| formula | symmetry | system | method | Seebeck coefficient (1e+18 cm⁻³ doping, 300 K) [μV K⁻¹] | Seebeck coefficient (1e+19 cm⁻³ doping, 300 K) [μV K⁻¹] | Seebeck coefficient (1e+20 cm⁻³ doping, 300 K) [μV K⁻¹] | Seebeck coefficient (1e+21 cm⁻³ doping, 300 K) [μV K⁻¹] |
|---|---|---|---|---|---|---|---|
| Bi4MgO8 | P-1 | electrons | HSE06 with spin–orbit coupling | -536 | -338 | -148 | -38 |
| wolframite-type magnesium molybdate | - | p-type conduction | r²SCAN with spin–orbit coupling | 731 | 533 | 339 | 160 |